DFT results

Calculations on WRhPdPt (P4mm) with r2SCAN yield a Pd quadrupolar coupling constant CQ (absolute value) of 20.4 MHz and a highest zero-field quadrupole resonance frequency of the Pd nuclei of 6.12 MHz.
Calculations on MgCuSn2As4 (I-4) with r²SCAN+rVV10 yield a Cu quadrupolar coupling constant CQ (absolute value) of 3.59 MHz, a highest zero-field quadrupole resonance frequency of the Cu nuclei of 1.80 MHz, a principal EFG component Vzz at the As site of -18.2 ×10²¹ V/m², a (Vxx − Vyy)/Vzz at the As site of 0.57, an As quadrupolar coupling constant CQ (absolute value) of 137 MHz and a highest zero-field quadrupole resonance frequency of the As nuclei of 72.1 MHz.